Simulation summary

According to r2SCAN+rVV10, MnNbSe₄ (P2/m) has a Mn-site Vzz of 2.08 ×10²¹ V/m², an asymmetry parameter η of the Mn EFG tensor of 0.25, a Mn quadrupolar coupling magnitude of 16.6 MHz, a Mn NQR frequency ν_NQR (highest line) of 4.92 MHz, a Nb-site Vzz of 5.53 ×10²¹ V/m² and an asymmetry parameter η of the Nb EFG tensor of 0.40.

At the r2SCAN+rVV10 level, Sr₄SbI₅ (C2/m) shows a nearest-neighbour Sr–Sb distance of 3.23 angstrom and a nearest-neighbour Sr–I distance of 3.27 angstrom.

At the DFT-r2SCAN level, NiSi₂P₃ (Imm2) shows a nickel 3d occupation number per atom of 8.9, a DOS-weighted average of E − EF over occupied Ni 3d states of -2.00 eV, a silicon 3p occupation number per atom of 2.5, a phosphorus 3p occupation number per atom of 3.7 and a DOS-weighted average of E − EF over occupied P 3p states of -4.46 eV.

According to r2SCAN+rVV10, P42/mnm MgF2(101) on Pnma Ca2GeO4(100) has a separation work of 0.575 J m-2, a minimum distance across the interface d_min of 2.07 angstrom and a dipole potential step across the interface of 2.22 eV.

At the DFT-HSE06 level, interstitial Mo in powellite (CaMoO₄) shows a charge-state transition level (4+/3+) referenced to the VBM of 1.31 eV, a charge-state transition level (4+/3+) under the CBM of 3.75 eV, a charge-state transition level (3+/2+) referenced to the VBM of 2.16 eV and a charge-state transition level (3+/2+) under the CBM of 2.90 eV.

At the revTPSS level, MgAuP (P6₃/mmc) shows a D(E) averaged from about 0.2 eV below to about 0.2 eV above EF of 0.200 states/eV per atom.

At the r2SCAN+U level, NpTaO₅ (C2/c) shows a calculated smallest direct gap of 2.07 eV and a calculated band gap with SOC of 1.89 eV.

At the r2SCAN+rVV10 level, K₂La₂US₆ (C2/m) shows an electron effective mass me* at 7° from a of 30 m_e.